Calculated properties

| Compound | Space group | Method | Result |
|---|---|---|---|
| Ta₃Ru | P4/mmm | r2SCAN meta-GGA | lowest optical phonon at the zone centre (negative if imaginary) 117.0 cm⁻¹; mean linear thermal expansion coefficient at 300 K 5.573 10⁻⁶/K; mean Grüneisen parameter at 300 K 1.682; heat capacity at constant pressure at 300 K 97.40 J/(mol K); entropy at 298.15 K 138.60 J/(mol K) |
| GaAl₂As₃ | C222 | r2SCAN meta-GGA | lowest optical phonon at the zone centre (negative if imaginary) 80.57 cm⁻¹; mean linear thermal expansion coefficient at 300 K 4.956 10⁻⁶/K; mean Grüneisen parameter at 300 K 0.689; heat capacity at constant pressure at 300 K 134.52 J/(mol K); entropy at 298.15 K 169.68 J/(mol K) |
| Ge₃HfO₈ | P2/m | r2SCAN meta-GGA | lowest optical phonon at the zone centre (negative if imaginary) 117.2 cm⁻¹; mean linear thermal expansion coefficient at 300 K 4.051 10⁻⁶/K; mean Grüneisen parameter at 300 K 1.025; heat capacity at constant pressure at 300 K 212.5 J/(mol K); entropy at 298.15 K 186.6 J/(mol K) |
| TiSi4C5 | Imm2 | r2SCAN meta-GGA | lowest optical phonon at the zone centre (negative if imaginary) 184.5 cm⁻¹; mean linear thermal expansion coefficient at 300 K 2.328 10⁻⁶/K; mean Grüneisen parameter at 300 K 0.669; heat capacity at constant pressure at 300 K 144.7 J/(mol K); entropy at 298.15 K 100.4 J/(mol K) |
| In₄PAsBi₂ | P-42m | PET-OMAD-S (machine-learned potential) | lowest optical phonon at the zone centre (negative if imaginary) 29.63 cm⁻¹; mean linear thermal expansion coefficient at 300 K 6.747 10⁻⁶/K; mean Grüneisen parameter at 300 K 0.731; heat capacity at constant pressure at 300 K 192.48 J/(mol K); entropy at 298.15 K 353.92 J/(mol K) |
| AgGaSeTe | I2₁2₁2₁ | r2SCAN meta-GGA | lowest optical phonon at the zone centre (negative if imaginary) 22.74 cm⁻¹; mean linear thermal expansion coefficient at 300 K 7.406 10⁻⁶/K; mean Grüneisen parameter at 300 K 0.774; heat capacity at constant pressure at 300 K 96.52 J/(mol K); entropy at 298.15 K 173.00 J/(mol K) |
| SrBe₂N₂ | I4/mcm | r2SCAN meta-GGA | lowest optical phonon at the zone centre (negative if imaginary) 126.1 cm⁻¹; mean linear thermal expansion coefficient at 300 K 9.277 10⁻⁶/K; thermal expansion coefficient along the c axis at 300 K 24.47 10⁻⁶/K; mean Grüneisen parameter at 300 K 1.246; heat capacity at constant pressure at 300 K 78.90 J/(mol K); entropy at 298.15 K 74.35 J/(mol K) |
| RuSi | Pnma | PET-OMAD-S (machine-learned potential) | lowest optical phonon at the zone centre (negative if imaginary) 137.9 cm⁻¹; mean linear thermal expansion coefficient at 300 K 6.929 10⁻⁶/K; mean Grüneisen parameter at 300 K 1.714; heat capacity at constant pressure at 300 K 43.76 J/(mol K); entropy at 298.15 K 45.58 J/(mol K) |